{"formula": "NbNiB", "sg": "Pnma", "xc": "r2SCAN", "magnetic moment [μB per formula unit]": 0.00}
{"formula": "ZrMoN2", "sg": "Pnma", "xc": "r2SCAN", "total magnetic moment per formula unit [μ_B]": 0.00}
{"formula": "monoclinic Cr₂Br₇Cl", "sg": "Cm", "xc": "HSE06", "remark": "another spin order may be lower", "magnetic moment [μB/formula unit]": 4.0}
{"formula": "ThC8", "sg": "Pmmm", "xc": "r2SCAN+rVV10", "total spin moment [μB per formula unit]": 0.00}
{"formula": "trigonal W₂SeS₃", "sg": "P3m1", "xc": "vdW-DF-cx", "total magnetic moment per formula unit [μB]": 0.00}
{"formula": "orthorhombic CoPt₂W", "sg": "Cmcm", "xc": "r2SCAN", "remark": "another spin order may be lower", "magnetic moment per formula unit [μB]": 1.52}
{"formula": "monoclinic Cs₄MoO₆", "sg": "C2", "xc": "r2SCAN", "magnetic moment per formula unit [μB]": 0.00}
{"formula": "tetragonal Fe₂USi₂", "sg": "I4/mmm", "xc": "r2SCAN", "magnetic moment [μB/formula unit]": 1.50}
{"formula": "tetragonal CoPdNi₆", "sg": "P4/mmm", "xc": "r2SCAN", "total spin moment per formula unit [μB]": 6.59}
{"formula": "monoclinic Al₂SeF₄", "sg": "C2/m", "xc": "r2SCAN+rVV10", "net moment per formula unit [μB]": 0.00}
{"formula": "Lu2Mg2Ru", "sg": "I4/mmm", "xc": "r2SCAN", "total spin moment per formula unit [μB]": 0.00}
{"formula": "orthorhombic Sr₄SiTeSe", "sg": "I2₁2₁2₁", "xc": "r2SCAN", "net moment [μB/formula unit]": 0.00}
{"formula": "SbOF", "sg": "P2/c", "xc": "PBE", "magnetic moment [μB/formula unit]": 0.00}
{"formula": "L12 Pd₃Mn", "sg": "Pm-3m", "xc": "r2SCAN", "remark": "the magnetic order is undecided", "magnetic moment per formula unit [μB]": 0.00}
{"formula": "hexagonal Ta₃S₄", "sg": "P6₃/m", "xc": "r2SCAN", "magnetic moment [μB per formula unit]": 0.00}
{"formula": "trigonal Bi₂MnBa₃O₉", "sg": "P-3m1", "xc": "TM", "remark": "other calculations of this phase find no net moment", "net magnetic moment [μB/formula unit]": 3.18}
{"formula": "orthorhombic CrNiK₂Se₄", "sg": "Fddd", "xc": "r2SCAN+rVV10", "total spin moment per formula unit [μB]": 0.00}
{"formula": "orthorhombic Pb₂SbVO₆", "sg": "Amm2", "xc": "HSE06", "remark": "another spin order may be lower", "magnetic moment per formula unit [μB]": 1.96}
{"formula": "cubic AuCa₃N", "sg": "Pm-3m", "xc": "r2SCAN+rVV10", "total magnetic moment [μB per formula unit]": 0.00}
{"formula": "RhNi3", "sg": "Pmmn", "xc": "GAM", "remark": "another spin order may be lower", "net moment [μB/formula unit]": 3.34}
{"formula": "hexagonal MoVN₂", "sg": "P6₃/mmc", "xc": "PBE", "total spin moment [μB/formula unit]": 0.00}
{"formula": "monoclinic VNaK₂O₄", "sg": "P2₁/m", "xc": "r2SCAN", "net magnetic moment [μB per formula unit]": 0.00}
{"formula": "orthorhombic CuCe₃Si₂", "sg": "Pnma", "xc": "r2SCAN+rVV10", "remark": "the magnetic order is undecided", "total magnetic moment [μB per formula unit]": 1.57}
{"formula": "Heusler AlCu₂Sc", "xc": "PBE", "magnetic moment [μB/formula unit]": 0.00}